Mn₂Rh₃Ge (P6₃/mmc)
functional: PET-OMat-S (machine-learned potential)
remark: not the ground state
conventional cell volume: 182.9 Å³
number of formula units Z: 2

K₃Fe(PO₄)₂ (P-3m1)
functional: r²SCAN+U
conventional cell volume (Z = 1): 188.6 Å³

Co₂Pt₄AuPd (P4mm)
functional: EAM (force field)
conventional cell volume (8 atoms): 112.9 Å³
volume per atom: 14.11 Å³

MnFeNi₂ (I-4m2)
functional: PBEsol
remark: not the ground state
conventional cell volume: 89.94 Å³
number of formula units Z: 2

CsBeSi₃P₅ (C2/c)
functional: r2SCAN
conventional cell volume (Z = 16): 3424 Å³
volume per atom: 21.40 Å³

In₄AlSb₂As₃ (C2)
functional: PBEsol
conventional cell volume: 589.9 Å³
number of formula units Z: 2

Cs₂InCrI₆ (Fm-3m)
functional: PET-OMat-S (machine-learned potential)
remark: not the ground state
conventional cell volume: 1795 Å³
number of atoms in the cell: 40

SnPb3SSe2Te (Pmm2)
functional: PBEsol
conventional cell volume: 227.4 Å³
number of formula units Z: 1

orthorhombic TmGaO₃
functional: r2SCAN
conventional cell volume (20 atoms): 213.2 Å³
volume per atom: 10.66 Å³

AlInN₂ (Pmn2₁)
functional: LDA
conventional cell volume: 99.24 Å³
number of formula units Z: 2

Ni₃Se₈ (R-3)
functional: r2SCAN
conventional cell volume (hexagonal axes, 33 atoms): 638.6 Å³

CuGeSiAs₃ (Cm)
functional: HSE06
conventional cell volume: 256.4 Å³
number of formula units Z: 2

Ca₃LaFe₈ (P-4m2)
functional: PBE
conventional cell volume: 226.0 Å³
number of formula units Z: 1

Cu₂Si₃ (P-3m1)
functional: AM05
conventional cell volume (5 atoms): 70.54 Å³
volume per atom: 14.11 Å³

V₂MoAu (P4/mmm)
functional: r²SCAN+SOC
conventional cell volume: 59.18 Å³
number of atoms in the cell: 4

SrAgBi (P6₃/mmc)
functional: r2SCAN
conventional cell volume (6 atoms): 181.6 Å³
volume per atom: 30.26 Å³